r2SCAN+rVV10 predicts that In4AlPAs4 in R3m has a formation energy from the elements of -0.39 eV per atom.